DFT results

Crystal & Symmetry & Case & Method & Remark & Result & experiment \\
\hline
MoSb$_{2}$Se & P2$_{1}$/c & (001) face & r2SCAN meta-GGA & - & molecular NH$_{3}$ adsorption energy (DFT, r2SCAN) -0.33 eV & - \\
Ta2Pd3Pt2 & C2/m & - & r2SCAN meta-GGA & - & resistivity–mean free path product along the worst axis 30.2 ×10⁻¹⁶ Ω m² & - \\
ordered K$_{0.5}$Rb$_{0.5}$HI$_{2}$ & I422 & - & DFT-LDA & - & ΔH$_{f}$ -1.08 eV/atom & - \\
Li$_{14}$Mg$_{4}$Cd$_{2}$ZnSi$_{7}$Te$_{28}$ & I$\bar{4}$ & - & r2SCAN meta-GGA & - & shear modulus 12 GPa; elastic modulus (E) 31 GPa & - \\
monolayer PdSe$_{2}$ in contact with Re (0001) & - & - & r2SCAN+rVV10 with HSE06 band edges & the sheet didn't stay whole; this method failed a lab check: a barrier's change between two contacts, against spectra & n-type barrier height 1.31 eV; p-type barrier height 0.939 eV & - \\
Ba$_{3}$In$_{2}$Ga$_{4}$ & P3m1 & - & r2SCAN meta-GGA & - & density of electronic states at ε$_{F}$ 0.39 per eV per atom & - \\
monolayer MoSe$_{2}$ in contact with Ni (111) & - & - & r2SCAN+rVV10 & - & W$_{ad}$ (unrelaxed) 1.21 J/m2; height of the monolayer above the substrate surface 2.29 Å; work function Φ of the contact 5.03 eV; vacuum level shift on adding the 2D layer -0.467 eV & - \\
Na$_{2}$LiAlP$_{2}$ & Cmce & - & r2SCAN meta-GGA & - & static relative permittivity 11.9 & - \\
Zr$_{4}$Ni$_{2}$N & Fd$\bar{3}$m & - & r2SCAN meta-GGA & - & density ρ 7.29 g cm⁻³; energy above the lowest-energy combination of other phases 37 meV atom⁻¹; cohesive energy (E$_{coh}$) 6.11 eV/atom; DOS at the Fermi level 0.63 per eV per atom & - \\
Cd2Zn3STe4 & R3m & (11-20) surface, 4.3 Å film & GGA-PBEsol & - & surface electron affinity (EA) 3.24 eV & - \\
ordered GaAs$_{0.2}$Sb$_{0.8}$ & R3m & - & HSE06 hybrid DFT & doubtful: it includes the strain energy of another functional's geometry & ΔH$_{f}$ -0.27 eV/atom & - \\
Cu$_{4}$ZnAl & C2/m & - & the RPA on formation and cohesion (on r2SCAN's orbitals) & - & E$_{coh}$ (RPA) 3.03 eV/atom; RPA energy of formation ΔE$_{f}$ -0.143 eV/atom & - \\
RbHf$_{7}$Zr$_{2}$N$_{10}$ & R$\bar{3}$m & (0001) face & r2SCAN meta-GGA & - & E$_{vac}$ − E$_{F}$ 2.26 eV & - \\
ScAg4 & I4/m & - & r2SCAN meta-GGA & - & computed VBM–CBM gap 0.00 eV & - \\
Ca$_{2}$SnO$_{4}$ (dicalcium stannate) & Pbam & Re-on-Sn substitution, 1 in 4 & MS1 & - & computed largest eigenvalue gap in the neighborhood of the Fermi level 1.633 eV; computed electronic gap between occupied and empty levels 0.557 eV & undoped Ca2SnO4 (Pbam): band gap = 5.05 eV \\
Co$_{2}$Ga & Pnma & - & r2SCAN meta-GGA & - & mean atoms-in-molecules (AIM) charge on Co -0.08 e; mean atoms-in-molecules (AIM) charge on Ga 0.16 e & - \\
Mg$_{6}$SeS$_{5}$ & C2/m & (131) face & r2SCAN meta-GGA & - & surface IP 5.72 eV & - \\
Li4FeCr3O8 & C2/m & - & r2SCAN+U & - & energy separation to the next valence band of the same spin 0.05 eV & - \\
Rb2NaNpCl6 & P21/c & - & r2SCAN+rVV10 & - & ΔH$_{f}$ -2.37 eV/atom & - \\
BaSe2Te & Cc & - & GGA-PBEsol & - & lowest zone-centre optic mode frequency (negative when imaginary) 28.69 cm⁻¹; average ε$_{∞}$ 9.098; polarization-averaged long-wavelength refractive index 3.016 & - \\
Pt2TeSe3 & C2/m & electrons & HSE06 + spin-orbit coupling & - & thermopower S with 1e+18 carriers/cm³ at room temperature -482 μV/K; thermopower S with 1e+19 carriers/cm³ at room temperature -299 μV/K; thermopower S with 1e+20 carriers/cm³ at room temperature -123 μV/K; thermopower S with 1e+21 carriers/cm³ at room temperature -49 μV/K & - \\
SrZn2PtGe & I4mm & - & GGA-PBEsol & - & lowest zone-centre optic mode frequency (negative when imaginary) 65.52 cm⁻¹; ab-plane electron-phonon resistivity at room temperature 24.27 μΩ cm; phonon-limited resistivity along the c axis at room temperature 14.87 μΩ cm; total EPC strength λ 0.425; electronic mean free path ℓ at room temperature 8.781 nm & - \\
CdGeMg$_{2}$O$_{4}$ & Pmm2 & constrained to the CdSnMg$_{2}$O$_{4}$ lattice & HSE06 hybrid DFT & - & threshold energy for strong absorption (10 per micrometer) 2.386 eV; optical reflectance for 589 nm light 18.95 %; refractive index at 589 nm 2.539; Im(ñ) at 589 nm 0.076; refractive index at 193 nm 1.861; Im(ñ) at 193 nm 0.544 & - \\
ordered Ba$_{0.5}$Sr$_{0.5}$SeO$_{4}$ & R$\bar{3}$ & - & r2SCAN meta-GGA & - & B$_{0}$ 45 GPa & - \\
LaGaAl & Pnma & - & r2SCAN meta-GGA & - & average QTAIM atomic volume of La 24.4 Å3; average QTAIM atomic volume of Ga 27.9 Å3; average QTAIM atomic volume of Al 18.2 Å3 & - \\
rutile vanadium dioxide & P4$_{2}$/mnm & pressure: 2.5 GPa & r2SCAN meta-GGA & - & electronic DOS in a window of about ±0.2 eV centered on the Fermi energy 0.445 states/eV per atom; spin polarization P close to the Fermi level 100 %; highest spin moment of any atom 0.954 Bohr magnetons & - \\
Sr$_{4}$AlIrO$_{8}$ & P2$_{1}$/c & - & r2SCAN meta-GGA & - & unsigned on-site spin magnetic moment (Ir, w/ SOC) 0.73 Bohr magnetons; net μ$_{spin}$ (SOC) 1.80 μB per formula unit & - \\
La$_{2}$CuSbS$_{6}$ & P2$_{1}$/c & - & r2SCAN meta-GGA & - & mean atoms-in-molecules (AIM) charge on La 1.97 e; mean atoms-in-molecules (AIM) charge on Cu 0.68 e; mean atoms-in-molecules (AIM) charge on Sb 1.58 e; mean atoms-in-molecules (AIM) charge on S -1.03 e & - \\
VCoB3 & Cmcm & (110) surface, ending in V over Co & r2SCAN meta-GGA & - & mean of the two principal surface stresses (tension positive) 1.8 N/m & - \\
GaGeSe & R$\bar{3}$m & - & r2SCAN+rVV10 & - & ΔH$_{f}$ -0.44 eV/atom & - \\
CrCdO$_{6}$I & P312 & (11$\bar{2}$0) face, t$_{film}$ = 10.2 Å & GGA-PBEsol & not the ground state & surface IP 5.38 eV & - \\
V$_{5}$Si$_{3}$B & P6$_{3}$/mcm & - & r2SCAN meta-GGA & - & density of electronic states at ε$_{F}$ 0.56 per eV per atom & - \\